Computed values

| crystal | space group | case | theory | remark | result |
|---|---|---|---|---|---|
| Sc6B8NF | P3m1 | - | PBEsol | - | volume 10.6 Å³ per atom |
| Al$_4$CoNiY$_2$ | Amm2, no. 38 | - | r²SCAN | - | unscreened plasma energy of free electrons 3.67 eV; least unscreened plasma energy over polarisations 2.93 eV; lowest plasmon 14.86 eV; sunlight absorbed by an opaque piece 45 %; daylight through a 10 nm film 25 %; width of hyperbolic range 0.00 eV |
| AuLaSb$_2$Zn | P3m1, no. 156 | - | r²SCAN | - | lowest optical phonon at the zone centre (negative if imaginary) 54.50 cm⁻¹ |
| HRhV | P4/mmm, no. 123 | - | r²SCAN | - | volume 9.6 Å³ per atom |
| Co2AlGe2 | P-3m1 | - | HSE06 | - | lowest optical phonon at the zone centre (negative if imaginary) 158.0 cm⁻¹ |
| AgBSe2 | I-42d | Be on B's site, in the growth that favours it most | r2SCAN with HSE06 band edges | - | formation energy with Fermi level at valence band top (charge 0) 0.56 eV; formation energy with Fermi level at valence band top (charge -1) 0.62 eV |
| Se3S2 | Cc | - | r2SCAN+rVV10 shifted to the HSE06 gap | - | refractive index at 589 nm (along b) 2.35; refractive index at 589 nm (at 26° from c) 2.72; refractive index at 589 nm (at 51° from a) 2.90 |
| As$_3$In$_5$Se$_3$ | Pmm2, no. 25 | - | r2SCAN+rVV10 shifted to the HSE06 gap | - | calculated onset above band gap 0.40 eV; onset of direct absorption at 10 per μm 2.47 eV; direct absorption at 589 nm 7.5 per μm; efficiency of an ideal solar cell 0.5 μm thick by direct absorption 21.5 % |
| KLaS$_4$Ti | P2$_1$/m, no. 11 | - | r2SCAN+rVV10 | - | electrons per atom (filled shells, K 3p) 6.0; band centre from the valence band top (filled shells, K 3p) -12.66 eV; electrons per atom (filled shells, La 5d) 1.7; electrons per atom (filled shells, La 4f) 0.2; band centre from the valence band top (filled shells, La 4f) -1.24 eV; electrons per atom (filled shells, Ti 3d) 2.7 |
| BiO$_7$Ti$_8$(010) slab | Cmmm, no. 65 | BiTi$_2$O termination above 2 O | r²SCAN | - | work function 2.93 eV |
| O$_4$Sc$_2$Y | Cmcm, no. 63 | - | r²SCAN | - | sunlight absorbed by an opaque piece 63 %; daylight through a 10 nm film 88 %; width of hyperbolic range 0.61 eV; mean interband ε2 from 800 to 2500 nm 8.1 |
| Ba$_5$F$_2$N$_4$Zr | Amm2, no. 38 | - | r2SCAN + spin-orbit coupling | The undoped crystal's own electrons and holes change the coefficient by 10 μV/K or more up to 10¹⁸ per cm³ at 900 K, and the second set's often at heavier doping and lower temperature too. Those values hang on the gap, and on giving electrons and holes the same relaxation time. r2SCAN usually makes a gap too narrow. HSE06 gives these bands a gap of 1.81 eV | undoped conductivity over relaxation time (900 K) 0.0028 ×10¹⁸ per Ω m s |
| CuLaPdSi$_2$ | I-4m2, no. 119 | - | r²SCAN | - | elastic constant (C11) 204 GPa; elastic constant (C12) 64.9 GPa; elastic constant (C13) 90.2 GPa; elastic constant (C33) 193 GPa; elastic constant (C44) 77.9 GPa; elastic constant (C66) 56.9 GPa |
| C21H15FO | C2 | - | r2SCAN+rVV10 | - | energy above hull 203 meV/atom; cohesive energy 5.36 eV/atom; density 1.37 g/cm³ |
| Fe$_2$Pt$_5$ | C2/c, no. 15 | - | r²SCAN | - | bulk modulus 231 GPa |
| Fe$_2$O$_5$Sr$_3$ | Immm, no. 71 | - | r²SCAN | - | shear modulus 61 GPa; Young's modulus 154 GPa |
| Cl$_2$HfTe | R3m, no. 160 | - | rev-vdW-DF2 | without LO-TO splitting | highest zone-center phonon frequency 330 cm⁻¹ |
| Ag$_2$NPtSr$_6$ | P2$_1$/c, no. 14 | - | r²SCAN | - | mean Bader basin volume (Sr) 23.6 Å³; mean Bader basin volume (Pt) 44.9 Å³; mean Bader basin volume (Ag) 53.5 Å³; mean Bader basin volume (N) 23.6 Å³ |
| Mg5CdPt4Au2 | I4/mmm | at 15 GPa | PBEsol | - | lowest optical phonon at the zone centre (negative if imaginary) 76.70 cm⁻¹ |
| BeSe(100) on a SrO(100) substrate | - | - | r2SCAN+rVV10 | - | work of separation 1.74 J/m²; shortest distance across 1.53 Å; interface dipole 3.28 eV |
| Cl$_3$GeTl | Pna2$_1$, no. 33 | - | HSE06 | - | calculated least direct gap 3.52 eV |
| CsIrO$_6$U | Imma, no. 74 | - | r²SCAN | - | sizes of spin moments (with spin-orbit coupling, Ir) 0.32 μB |
| K2PbCr2O8 | R-3m | neutral O vacancy (site 2 of 2), 26-atom cell | HSE06 | doubtful | calculated widest gap near the Fermi level 1.261 eV |
| Sc3Rh2Al9 | Immm | - | r²SCAN | - | unscreened plasma energy of free electrons 3.05 eV; least unscreened plasma energy over polarisations 2.66 eV; lowest plasmon 15.77 eV; sunlight absorbed by an opaque piece 43 %; daylight through a 10 nm film 21 %; width of hyperbolic range 0.00 eV |
| Y2NiTiO6 | R3 | - | r2SCAN+U | - | mean electron effective mass 7.10 electron masses |
| PdPtRuV | Pmmm, no. 47 | - | HSE06 | - | formation energy -0.30 eV per atom |
| GeS$_2$TeY$_4$ | P2/m, no. 10 | - | r²SCAN | - | colour CIELAB (L*) 63; colour CIELAB (a*) 2; colour CIELAB (b*) 3; colour CIELAB (C*) 3 |
| Ag$_3$Cu$_3$P$_2$S$_8$ | P1, no. 1 | $\mathrm{Mg_{Cu}}$, Wyck. 1a, frac. coords. 0.49 0.84 0.25, most defect-favoring growth limit | r2SCAN with HSE06 band edges | further charges may be stable | formation energy with Fermi level in mid gap 1.11 eV |
| Ba2Pd6GeAs | R-3m | - | HSE06 | - | density of states within about 0.2 eV of the Fermi level 0.376 states/eV per atom; shear modulus (Hill average) 23.56 GPa; Young's modulus (Hill average) 64.82 GPa; elastic constant C11 130.3 GPa; elastic constant C12 67.77 GPa; elastic constant C13 68.09 GPa |
| Zr3O3N2 | Cmcm | N on O's site, site 4c at 0 0.75 0.25 | r2SCAN with HSE06 band edges | further charges may be stable | transition level above valence band (0/-1) 0.43 eV; transition level below conduction band (0/-1) 3.64 eV |
| AlSSi | R-3m, no. 166 | - | r2SCAN + spin-orbit coupling | The undoped crystal's own electrons and holes change the coefficient by 10 μV/K or more up to 10¹⁸ per cm³ at 900 K, and the second set's often at heavier doping and lower temperature too. Those values hang on the gap, and on giving electrons and holes the same relaxation time. r2SCAN usually makes a gap too narrow. HSE06 gives these bands a gap of 1.47 eV | undoped Seebeck coefficient (600 K) 102 μV/K; undoped Seebeck coefficient (900 K) 70 μV/K |
| C$_5$H$_9$N$_2$O$_8$Tm | C222$_1$, no. 20 | - | HSE06 | 4f levels left out | calculated band gap 6.33 eV |